First-principles data

Calculations on a-Si0.8Ga0.2O1.9 on top of GaN with r²SCAN with hybrid band edges (remark: a learned potential made the glass) yield a valence band offset (barrier for holes) of 2.224 eV. Calculations on crystalline Ti3W on amorphous ZrO2 with 7 O/nm² between them with r²SCAN with HSE06 band edges (remark: a learned potential made the glass; doubtful) yield a φBp of 4.12 eV. Calculations on a-TiO2 on top of 1L-MoTe2 with r²SCAN with hybrid band edges (remark: a learned potential made the glass; this method failed its lab check) yield a valence band offset (barrier for holes) of 3.503 eV. With r²SCAN with HSE06 band edges, we obtain for crystalline WN on amorphous ZrO2 with 4.5 O/nm² between them (remark: a learned potential made the glass; doubtful) a φBp of 3.443 eV. Calculations on largely disordered Al3Ti on amorphous Al2O3 with 7 O/nm² between them with r²SCAN with HSE06 band edges (remark: a learned potential made the glass; doubtful) yield a φBp of 4.868 eV. Calculations on Bi3Mn deposited on a-Al2O3 with r²SCAN with HSE06 band edges (remark: a learned potential made the glass; doubtful) yield a φBp of 4.008 eV. Calculations on crystalline NiRu deposited on a-HfO2, with 2 interfacial O atoms per nm² with r²SCAN with HSE06 band edges (remark: a learned potential made the glass; doubtful) yield a φBp of 2.916 eV. With r²SCAN with HSE06 band edges, we obtain for crystalline Zr deposited on a-HfO2, with 4.5 interfacial O atoms per nm² (remark: a learned potential made the glass; doubtful) a φBp of 4.349 eV. With r²SCAN with HSE06 band edges, we obtain for Cd3Os deposited on a-SiO2 (remark: a learned potential made the glass; doubtful) a φBp of 5.471 eV. With r²SCAN with HSE06 band edges, we obtain for largely disordered RhZr on amorphous ZrO2 with 4.5 O/nm² between them (remark: a learned potential made the glass; doubtful) a φBp of 4.161 eV. Calculations on LuTa deposited on a-SiO2 with r²SCAN with HSE06 band edges (remark: a learned potential made the glass; doubtful) yield a φBp of 5.886 eV. Calculations on PdSb on amorphous HfO2 with r²SCAN with HSE06 band edges (remark: a learned potential made the glass; doubtful) yield a φBp of 3.137 eV. Calculations on Ni3Ta deposited on a-SiO2 with r²SCAN with HSE06 band edges (remark: a learned potential made the glass; doubtful) yield a φBp of 4.911 eV. Calculations on CaTa deposited on a-SiO2 with r²SCAN with HSE06 band edges (remark: a learned potential made the glass; doubtful) yield a φBp of 6.272 eV. With r²SCAN with HSE06 band edges, we obtain for Ca2In on CdZnTe2(110) (remark: this method failed its lab check) a φBp of 1.44 eV. Calculations on a-SiO2 on top of 4H-SiC(000-1) with r²SCAN with HSE06 band edges (remark: a learned potential made the glass; this method missed its lab check) yield a valence band offset (barrier for holes) of 1.95 eV and a barrier from the valence band of 4H-SiC to the conduction band of SiO2 of 4.62 eV. In the lab, the interface of SiO2 with SiC (4H) shows a valence band offset of 2.9 eV (SiC's edge is the higher, (0001) face, internal photoemission).